r²SCAN run on Np1 O6 Sb1 Tl1 (space group Imma), 121Sb Mössbauer spectroscopy finished: Sb Mössbauer isomer shift with respect to InSb = 8.34 mm/s, eQV_zz(Sb) = 1.27 mm/s, electric field gradient (EFG) Vzz at antimony nuclei = -2.89 ×10²¹ V/m², electric field gradient asymmetry η at the antimony nucleus = 0.47
r²SCAN run on Fe3 Mg2 Sb1 (space group R-3m), 121Sb Mössbauer spectroscopy finished: Sb Mössbauer isomer shift with respect to InSb = 2.32 mm/s, eQV_zz(Sb) = 5.72 mm/s, electric field gradient (EFG) Vzz at antimony nuclei = -13.0 ×10²¹ V/m², electric field gradient asymmetry η at the antimony nucleus = 0.00
r2SCAN+rVV10 run on Ca3 P1 Sb1 (space group Pnma), 121Sb Mössbauer spectroscopy finished: Sb Mössbauer isomer shift with respect to InSb = 1.33 mm/s, eQV_zz(Sb) = 2.08 mm/s, electric field gradient (EFG) Vzz at antimony nuclei = -4.73 ×10²¹ V/m², electric field gradient asymmetry η at the antimony nucleus = 0.27
r2SCAN+rVV10 run on Sb1 V1 W1 (space group I4/mmm), 121Sb Mössbauer spectroscopy finished: Sb Mössbauer isomer shift with respect to InSb = -1.87 mm/s, eQV_zz(Sb) = 6.09 mm/s, electric field gradient (EFG) Vzz at antimony nuclei = -13.9 ×10²¹ V/m², electric field gradient asymmetry η at the antimony nucleus = 0.00